## MoNi3Ag4 in No. 160
PBEsol+DMFT results
electronic heat capacity coefficient: 41.088 mJ/(mol K²)

## MnFeSi2 in P21
PBEsol+DMFT results
electronic heat capacity coefficient: 17.208 mJ/(mol K²)

## RhAgPtAl5 in No. 156
PBEsol+DMFT results
electronic heat capacity coefficient: 3.608 mJ/(mol K²)

## TaWV2P4 in No. 42
PBEsol+DMFT results
electronic heat capacity coefficient: 11.248 mJ/(mol K²)